First-principles data

[vdW-DF-cx] As1 Rb3 S11 Ta2 in Cc: ΔEf = -0.91 eV/atom
[r2SCAN] Co1 S5 Y6 in C2/m: ΔEf = -1.91 eV/atom